According to PBEsol+DMFT, Ta4Nb2C3 (P31m) has a Sommerfeld parameter γ of 5.238 mJ/(mol K²).
At the r²SCAN+rVV10 level, C4H2O3 (P212121) shows an isochoric molar heat capacity at 50 K of 31.5 J/(mol K), an isochoric molar heat capacity at 100 K of 51.3 J/(mol K), an isochoric molar heat capacity at 200 K of 76.5 J/(mol K), an isochoric molar heat capacity at 298 K of 101.7 J/(mol K), an isochoric molar heat capacity at 600 K of 154.8 J/(mol K) and an isochoric molar heat capacity at 1000 K of 186.3 J/(mol K).
According to r²SCAN, Eu3Pd2 (R-3) has a distance to the convex hull of 0.0 meV per atom, a cohesive energy Ec of 3.58 eV/atom, a total density of states (TDOS) at EF of 0.76 per eV per atom, a γ_bare of 8.95 mJ/(mol K²) and a ρ of 8.04 g/cc.
According to PBEsol+DMFT, FeIrN4 (P21212) has a Sommerfeld parameter γ of 13.116 mJ/(mol K²).
At the r²SCAN+rVV10, harmonic level, In4Te5 (P-3m1) shows an ω_upper/ω_lower of the lowest phonon gap (r2SCAN, 1 if none) of 1, a r2SCAN zero-point vibrational energy of 17.0 meV per atom and a r2SCAN phonon entropy Sph(298 K) of 433.8 J/(mol K).
According to r²SCAN, Pd4CuZn8 (Pmm2) has a distance to the convex hull of 88 meV per atom, a cohesive energy Ec of 2.80 eV/atom, a total density of states (TDOS) at EF of 0.25 per eV per atom, a γ_bare of 7.8 mJ/(mol K²) and a ρ of 9.07 g/cc.
At the r²SCAN+rVV10 level, BaMg5Sb4 (P-3m1) shows a vibrational entropy at 50 K of 54 J/(mol K), a vibrational entropy at 100 K of 146 J/(mol K), a vibrational entropy at 200 K of 285 J/(mol K), a vibrational entropy at 298 K of 377 J/(mol K), a vibrational entropy at 600 K of 547 J/(mol K) and a vibrational entropy at 1000 K of 673 J/(mol K).
At the r²SCAN level, MgAg3Ga6 (Cmc21) shows a distance to the convex hull of 100 meV per atom, a cohesive energy Ec of 2.69 eV/atom, a total density of states (TDOS) at EF of 0.31 per eV per atom, a γ_bare of 7.4 mJ/(mol K²) and a ρ of 7.02 g/cc.
At the PBEsol+DMFT level, VTe2 (P63mc) shows a Sommerfeld parameter γ of 19.605 mJ/(mol K²).
At the r²SCAN+rVV10 level, PrCoSi (P4/nmm) shows a distance to the convex hull of 0.0 meV per atom, a total density of states (TDOS) at EF of 0.31 per eV per atom, a γ_bare of 2.16 mJ/(mol K²), a ρ of 6.59 g/cc and a net magnetic moment excluding 4f moments of 0.00 μB per formula unit.
According to r²SCAN, kröhnkite-type Na2Cd(SeO4)2·2H2O has a vibrational entropy at 50 K of 42 J/(mol K), a vibrational entropy at 100 K of 122 J/(mol K), a vibrational entropy at 200 K of 264 J/(mol K), a vibrational entropy at 298 K of 378 J/(mol K), a vibrational entropy at 600 K of 623 J/(mol K) and a vibrational entropy at 1000 K of 832 J/(mol K).
At the PET-MAD, harmonic, on a structure that the potential relaxed and DFT didn't level, Cu2AuGe (Pmma) shows an edge ratio ν_high/ν_low of the lowest-lying vibrational band gap predicted by an ML potential (1 for a gapless spectrum) of 1, a zero-point energy from a machine-learned potential of 26.7 meV per atom and a vibrational entropy at 298 K from a machine-learning potential of 150.0 J/(mol K).